- SrLaAgS3 (space group No. 62): r2SCAN unit cell volume (Z = 4) 575.0 Å³, volume per atom 23.96 Å³
- TaSi2 (space group No. 63): r²SCAN+SOC unit cell volume (12 atoms) 178.8 Å³, volume per atom 14.90 Å³
- Mg2ZnS2Se (space group No. 36): LDA volume of the unit cell (Z = 4) 523.4 Å³, volume per atom 21.81 Å³
- MnVO4 (space group Cmmm): PBEsol unit cell volume 113.5 Å³, number of atoms in the cell 12
- BaAlSiH (space group No. 156): MACE-MPA-0 (machine-learned potential) cell volume 83.41 Å³, number of atoms in the cell 4
- LiY2RuO6 (space group C2/m): PBEsol volume of the unit cell 223.8 Å³, number of atoms in the cell 20
- Sc6Lu2InS3 (space group No. 12): MACE-MPA-0 (machine-learned potential) conventional cell volume (24 atoms) 532.6 Å³
- TaW3S5Se3 (space group Cm): r²SCAN+D3(BJ) volume of the conventional unit cell 462.1 Å³, number of atoms in the cell 24, volume per atom 19.26 Å³
- AuZn (space group P213): r2SCAN unit cell volume (Z = 4) 127.0 Å³
- Li4Ta7Nb5O32 (space group No. 1): SevenNet-0+D3(BJ) (machine-learned potential) cell volume 556.4 Å³, number of atoms in the cell 48
- Ti3W3Al2 (space group No. 155): PBEsol unit cell volume (hexagonal axes) 371.2 Å³, number of formula units Z 3
- Ca6Ge8SbO24 (space group C2): r2SCAN cell volume 1875 Å³, number of atoms in the cell 156
- Ba3Ge2Po6 (space group No. 167): HSE06 volume of the conventional unit cell (hexagonal axes) 2837 Å³, number of formula units Z 6
- Nb11N14 (space group No. 146): r2SCAN cell volume (hexagonal axes, 150 atoms) 1718 Å³, volume per atom 11.45 Å³
- Cs3H2F (space group No. 164): r²SCAN+D3(BJ)+SOC conventional cell volume 177.8 Å³, number of atoms in the cell 6, volume per atom 29.63 Å³
- Ru2AuAl3 (space group P4/mmm): PBEsol cell volume (Z = 1) 83.51 Å³, volume per atom 13.92 Å³
- SrAg4 (space group I4/mmm): r2SCAN volume of the unit cell (10 atoms) 232.6 Å³
- ZnInGaSnN4 (space group No. 6): optB88-vdW cell volume 113.0 Å³, number of atoms in the cell 8
- Ca2NiAuIn4 (space group No. 38): PBEsol conventional cell volume (16 atoms) 351.7 Å³
- NbO (space group No. 166): PBEsol unit cell volume (hexagonal axes, 6 atoms) 63.70 Å³, volume per atom 10.62 Å³
- orthorhombic ZnGeN2 (space group Pna21): PBEsol conventional cell volume 182.2 Å³, number of formula units Z 4, volume per atom 11.38 Å³
- HfTi2SnS8 (space group No. 156): MACE-MPA-0+D3(BJ) (machine-learned potential) unit cell volume (Z = 1) 246.9 Å³
- VRuCoCd (space group P4mm): mBEEF cell volume V 55.84 Å³, number of atoms in the cell 4
- hexagonal Ti3Sn: PET-OMat-S (machine-learned potential) cell volume 144.3 Å³, number of atoms in the cell 8, volume per atom 18.04 Å³